Simulation summary

[r2SCAN+rVV10] SrPd2As2 in I4/mmm: net spin moment = 0.00 Bohr magnetons per atom
[r²SCAN] BaRh6Si4 in P-6m2: net spin moment = 0.00 Bohr magnetons per atom
[r2SCAN+U] Co3O2F4 in C2/m: net spin moment = 0.11 Bohr magnetons per atom
[r²SCAN] Sc8InGa2 in Immm: net spin moment = 0.00 Bohr magnetons per atom